{"compound": "LaCu9Zn3", "space_group": "C2/m", "method": "DFT (r2SCAN)", "per-atom electron population of the occupied Zn(3d) states": 10, "centroid of the occupied Zn 3d PDOS (EF = 0) [eV]": -7.69}
{"compound": "Rh2FeSi", "space_group": "Cmcm", "method": "DFT (r2SCAN)", "cell volume per atom [Å3/atom]": 13.2}
{"compound": "LuSe2Tl", "space_group": "R-3m", "method": "r²SCAN+rVV10", "me* [m0]": 0.82}
{"compound": "Cl4O2PuRb2", "space_group": "C2/m", "method": "r²SCAN+U", "distance to the convex hull [meV atom⁻¹]": 0.0, "mass per unit volume [g/cm^3]": 3.99}
{"compound": "Li4NbO12Ta3", "space_group": "R3", "system": "titanium at the tantalum position (Ti_{Ta}), crystallographic site 3a located at 0, 0, 0.89", "method": "hybrid DFT (HSE06)", "remark": "further charges may be stable", "transition level ε(+3/-1) measured from the VBM [eV]": 1.27, "transition level ε(+3/-1) measured down from the CBM [eV]": 3.92}
{"compound": "Sr3Zn3Ga", "space_group": "P-1", "system": "Cu substituting for Zn (next to 2 Zn), 1 in 12", "method": "hybrid DFT (HSE06)", "electronic DOS in a window of about ±0.4 eV centered on the Fermi energy [states/eV per atom]": 0.541}
{"compound": "Pb6S8Si", "space_group": "F-43m", "method": "MACE-MPA-0 (machine-learned potential)", "shear modulus (VRH average) [GPa]": 11.40, "Young's modulus E in the Hill approximation [GPa]": 27.76, "elastic stiffness constant C11 [GPa]": 28.47, "elastic stiffness constant C12 [GPa]": 10.32, "elastic stiffness constant C44 [GPa]": 13.28, "ν (Hill average)": 0.217}
{"compound": "BiSbTe", "space_group": "Pnma", "method": "r²SCAN+SOC", "remark": "The undoped crystal's own electrons and holes change the coefficient by 10 μV/K or more up to 10²⁰ per cm³ at 300 K, up to 10²⁰ at 600 K and up to 10²¹ at 900 K, and the second set's often at heavier doping and lower temperature too. Those values, of which some even have their sign reversed, hang on the overlap, and on giving electrons and holes the same relaxation time. r2SCAN can close a real gap. HSE06 gives these bands no gap", "thermoelectric power of the undoped crystal at 300 K with density-of-states scattering [μV/K]": -5, "thermoelectric power of the undoped crystal at 600 K with density-of-states scattering [μV/K]": -17, "thermoelectric power of the undoped crystal at 900 K with density-of-states scattering [μV/K]": -24}
{"compound": "Tl2BaFe3F12", "space_group": "C2/m", "method": "hybrid DFT (HSE06)", "computed band-gap energy [eV]": 1.22}
{"compound": "Ge2Hf2NbTa", "space_group": "Immm", "method": "DFT (r2SCAN)", "optical dielectric constant (real part, 633 nm)": 3.2, "Im(ε) at 633 nm": 21}
{"compound": "Mg5In2", "space_group": "Ibam", "method": "DFT (r2SCAN)", "interband contribution to ε2 at 0.5 eV": 54, "interband contribution to ε2 at 0.75 eV": 25, "interband contribution to ε2 at 1 eV": 26, "interband contribution to ε2 at 1.25 eV": 54, "interband contribution to ε2 at 1.5 eV": 78, "interband contribution to ε2 at 2 eV": 29}
{"compound": "AlC2Hf", "space_group": "P4/mmm", "system": "-2.4% [001] uniaxial strain", "method": "PET-MAD-S 1.6 (machine-learned potential)", "minimum optical phonon frequency ω_min at the Γ point (imaginary modes negative) [cm⁻¹]": 230.9}
{"compound": "MoSeTe3W", "space_group": "P-6m2", "method": "r²SCAN+rVV10", "vibrational contribution to the free energy at 50 K [meV atom⁻¹]": 30, "vibrational contribution to the free energy at 100 K [meV atom⁻¹]": 26, "vibrational contribution to the free energy at 200 K [meV atom⁻¹]": 6, "vibrational contribution to the free energy at 298 K [meV atom⁻¹]": -25, "vibrational contribution to the free energy at 600 K [meV atom⁻¹]": -162, "vibrational contribution to the free energy at 1000 K [meV atom⁻¹]": -404}
{"compound": "TaZn3", "space_group": "Pm-3m", "method": "DFT (r2SCAN)", "intrinsic resistivity at 300 K [micro-ohm cm]": 11.3}
{"compound": "BaO5PdTb2", "space_group": "P4/mbm", "system": "temperature: 600 K", "method": "DFT (r2SCAN)", "median MFP of heat-carrying phonons [nm]": 4.2, "v_median of heat-carrying phonons [km/s]": 2.5, "thermal-conductivity-weighted median phonon lifetime [ps]": 2.0}
{"compound": "GePdSc", "space_group": "P31m", "system": "lead at the germanium position (Pb_{Ge}) (next to 6 Pd and 3 Sc), on 1 of 9 sublattice sites", "method": "DFT (PBEsol)", "electronic DOS in a window of about ±0.4 eV centered on the Fermi energy [states/eV per atom]": 0.543}
{"compound": "BaIn2", "space_group": "Imma", "method": "DFT (r2SCAN)", "intrinsic resistivity at 300 K [micro-ohm cm]": 45.0}
{"compound": "Gd2(CO3)3", "space_group": "I213", "method": "DFT (r2SCAN)", "enthalpy of formation [eV atom⁻¹]": -2.40}
{"compound": "C3Nb2Ti", "space_group": "C2/m", "method": "DFT (r2SCAN)", "ratio of absorption cross-section to particle volume for a small sphere suspended in water at wavelengths of 400 to 700 nm [μm²/μm³]": 13, "ratio of absorption cross-section to particle volume for a small sphere suspended in water at wavelengths of 700 to 1350 nm [μm²/μm³]": 10}
{"compound": "BaO24P6Zr4", "space_group": "R-3", "system": "fluorine at the oxygen position (F_{O}), 18f site at (0.07, 0.22, 0.7)", "method": "r²SCAN with HSE06 band edges", "transition level ε(+1/-1) measured from the VBM [eV]": 4.20, "transition level ε(+1/-1) measured down from the CBM [eV]": 2.23}
{"compound": "Bi2MnO6Sc", "space_group": "C2/c", "method": "DFT (r2SCAN)", "net magnetization [μ_B/atom]": 0.00}
{"compound": "CaF2LaNa2O10V4", "space_group": "Pm", "system": "double counting: fixed, bands: r2scan, kelvin: 600", "method": "r²SCAN+DMFT at 600 K with a fixed double counting, paramagnetic", "gap in the paramagnetic DMFT spectral function [eV]": 0.0, "maximum persistent local moment μ_loc (one Cartesian component, paramagnetic DMFT) [μB]": 0.82, "largest DMFT instantaneous local moment m_inst along the spin quantisation axis [μB]": 1.67}
{"compound": "Bi2O7Se", "space_group": "P1", "method": "DFT (r2SCAN)", "elastic constant C45 [GPa]": 6.0, "elastic constant C46 [GPa]": 0.0, "elastic constant C56 [GPa]": 0.0}
{"compound": "Li4P2Sr", "space_group": "R-3m", "system": "interstitial lithium (Li_{i}), growth conditions giving the lowest defect formation energy", "method": "r²SCAN with HSE06 band edges", "defect formation energy at the valence band maximum (q = +1) [eV]": -0.53, "defect formation energy at the valence band maximum (q = 0) [eV]": 1.10}